DFT results

compound; space group; functional; result
Y3TaRu4; P4/mmm; r2SCAN meta-GGA; "shear modulus 66.2 GPa; Young's modulus 173 GPa; Poisson ratio 0.31; density 9.59 g/cm³; hydrostatic bulk modulus 148 GPa; universal anisotropy index 0.39"
TiRhPdCu; Pmmm; r2SCAN meta-GGA; "shear modulus 91.1 GPa; Young's modulus 238 GPa; Poisson ratio 0.31; density 9.72 g/cm³; hydrostatic bulk modulus 204 GPa; universal anisotropy index 0.62"
Nb8Fe15Ru; R-3m; r2SCAN meta-GGA; "shear modulus 88 GPa; Young's modulus 226 GPa"
NiAs-type TiSe; P63/mmc; r2SCAN meta-GGA; "shear modulus 69.6 GPa; Young's modulus 162 GPa; Poisson ratio 0.16; density 5.83 g/cm³; hydrostatic bulk modulus 74.8 GPa; universal anisotropy index 0.88"
ZnMnO3; R-3; r2SCAN+U; "shear modulus 63.2 GPa; Young's modulus 171 GPa; Poisson ratio 0.35; density 5.72 g/cm³; hydrostatic bulk modulus 190 GPa; universal anisotropy index 2.1"
MnNi2Al2; I4mm; r2SCAN meta-GGA; "shear modulus 66 GPa; Young's modulus 171 GPa"
Si5N6; P21/m; r2SCAN meta-GGA; "shear modulus 67.3 GPa; Young's modulus 168 GPa"
FeTa2Se4; C2/m; r2SCAN meta-GGA; "shear modulus 47.6 GPa; Young's modulus 121 GPa; Poisson ratio 0.27; density 8.87 g/cm³; hydrostatic bulk modulus 84.3 GPa; universal anisotropy index 0.72"
NdCd; Pm-3m; r2SCAN meta-GGA; "shear modulus 20.3 GPa; Young's modulus 53.8 GPa; Poisson ratio 0.33; density 7.52 g/cm³; hydrostatic bulk modulus 52.1 GPa; universal anisotropy index 1.8"
Ca2Zn7Al; P-4m2; r2SCAN meta-GGA; "shear modulus 24 GPa; Young's modulus 65 GPa"
MnCo2InN; P4/mmm; r2SCAN meta-GGA; "shear modulus 84.2 GPa; Young's modulus 218 GPa; Poisson ratio 0.30; density 8.49 g/cm³; hydrostatic bulk modulus 178 GPa; universal anisotropy index 0.49"
LaAu2Bi; Fm-3m; r2SCAN+rVV10; "shear modulus 16.5 GPa; Young's modulus 46.5 GPa; Poisson ratio 0.41; density 12.6 g/cm³; hydrostatic bulk modulus 86.6 GPa; universal anisotropy index 3.2"
BaCu5ZnP2; P4/mmm; r2SCAN meta-GGA; "shear modulus 35.7 GPa; Young's modulus 93.9 GPa; Poisson ratio 0.32; density 6.64 g/cm³; hydrostatic bulk modulus 84.8 GPa; universal anisotropy index 2.2"
C12H9EuN2O8; Cc; r2SCAN+rVV10; "shear modulus 10.2 GPa; Young's modulus 26.9 GPa; Poisson ratio 0.32; density 2.33 g/cm³; hydrostatic bulk modulus 23.5 GPa; universal anisotropy index 1.8"
PtCu5Au2; I4/mmm; r2SCAN meta-GGA; "shear modulus 51.8 GPa; Young's modulus 141 GPa; Poisson ratio 0.36; density 13.9 g/cm³; hydrostatic bulk modulus 171 GPa; universal anisotropy index 0.90"
C12H12CuN10O6; P-1; r2SCAN+rVV10; "shear modulus 7.0 GPa; Young's modulus 18.5 GPa; Poisson ratio 0.31; density 1.89 g/cm³; hydrostatic bulk modulus 16.5 GPa; universal anisotropy index 1.4"
BaNiIrSi2; I-4m2; r2SCAN meta-GGA; "shear modulus 35.7 GPa; Young's modulus 92.2 GPa; Poisson ratio 0.29; density 7.32 g/cm³; hydrostatic bulk modulus 71.4 GPa; universal anisotropy index 1.6"
Tl3MnO3; P-1; r2SCAN+U; "shear modulus 8 GPa; Young's modulus 22 GPa"
VW; Pm-3m; r2SCAN meta-GGA; "shear modulus 60 GPa; Young's modulus 168 GPa"
MnScInBr6; P312; r2SCAN+U+rVV10; "shear modulus 7.5 GPa; Young's modulus 20.0 GPa; Poisson ratio 0.33; density 4.02 g/cm³; hydrostatic bulk modulus 17.5 GPa; universal anisotropy index 2.7"
PdCu5Ga2; Pbam; r2SCAN meta-GGA; "shear modulus 46 GPa; Young's modulus 124 GPa"
ordered Ba0.5Sr0.5ZrO3; P4/mmm; r2SCAN meta-GGA; "shear modulus 97.8 GPa; Young's modulus 245 GPa; Poisson ratio 0.25; density 5.74 g/cm³; hydrostatic bulk modulus 164 GPa; universal anisotropy index 0.18"
NbPd9Zn2; P4/mmm; r2SCAN meta-GGA; "shear modulus 59.4 GPa; Young's modulus 160 GPa; Poisson ratio 0.35; density 11 g/cm³; hydrostatic bulk modulus 179 GPa; universal anisotropy index 1.3"
MnNi3; R-3m; r2SCAN meta-GGA; "shear modulus 91.2 GPa; Young's modulus 235 GPa; Poisson ratio 0.29; density 8.58 g/cm³; hydrostatic bulk modulus 187 GPa; universal anisotropy index 0.37"